With r2SCAN+rVV10, we obtain for C19H15BiO4S (P-1, no. 2) an energy above the convex hull of 280 meV/atom, an energy of cohesion of 5.08 eV/atom, a density of 2.16 g/cm³ and a heat of formation with spin-orbit effects included of -0.108 eV/atom.
With r2SCAN+U, we obtain for Ba4Mn3ThO12 (R-3m) an energy above the convex hull of 10 meV/atom, a density of 6.58 g/cm³ and a heat of formation with spin-orbit effects included of -2.853 eV/atom.
Calculations on LiY(BH4)4 (P-42m) with r2SCAN+rVV10 yield an energy above the convex hull of 15 meV/atom, an energy of cohesion of 3.44 eV/atom and a density of 1.24 g/cm³.
Calculations on RaAu2F12 (P-4m2) with r2SCAN+rVV10 yield an energy above the convex hull of 0.0 meV/atom, an energy of cohesion of 3.04 eV/atom, a density of 5.41 g/cm³ and a heat of formation with spin-orbit effects included of -1.747 eV/atom.
Calculations on Ce2K2Se5 (Cmce, no. 64) with r2SCAN+rVV10 yield an energy above the convex hull of 55 meV/atom, an energy of cohesion of 4.43 eV/atom and a density of 4.94 g/cm³.
Calculations on YLiSiO4 (P21/c, no. 14) with DFT-r2SCAN yield an energy above the convex hull of 0.0 meV/atom, an energy of cohesion of 6.37 eV/atom and a density of 3.76 g/cm³.
With r2SCAN+rVV10, we obtain for MgSr2SbAs (Cmc21, no. 36) an energy above the convex hull of 5 meV/atom, an energy of cohesion of 3.52 eV/atom, a density of 4.22 g/cm³ and a heat of formation with spin-orbit effects included of -1.204 eV/atom.
Calculations on CsCe2CuTe4 (Cmcm) with r2SCAN+rVV10 yield an energy above the convex hull of 7 meV/atom, an energy of cohesion of 4.35 eV/atom, a density of 5.80 g/cm³ and a heat of formation with spin-orbit effects included of -1.393 eV/atom.